First-principles data

| crystal | symmetry | theory | remark | result |
|---|---|---|---|---|
| ScNb3S5 | P1 | r²SCAN | - | largest atom-resolved magnetic moment 0.25 μ_B; Js 0.00 T |
| Ta2FeCo3Al2 | P-4m2 | r²SCAN | the magnetic order is undecided | largest atom-resolved magnetic moment 1.09 μ_B; Js 0.34 T; absolute spin polarisation at the Fermi level 100 %; FM stabilisation energy against the most favourable competing order 4 meV per magnetic atom |
| NaAlCrF6 | P42nm | r²SCAN+U | the magnetic order is undecided | largest atom-resolved magnetic moment 3.20 μ_B; Js 0.44 T; FM stabilisation energy against the most favourable competing order 0.0 meV per magnetic atom |
| NiRuAs | P4/nmm | r²SCAN | - | largest atom-resolved magnetic moment 0.63 μ_B; Js 0.27 T; absolute spin polarisation at the Fermi level 86 %; FM stabilisation energy against the most favourable competing order 24.2 meV per magnetic atom |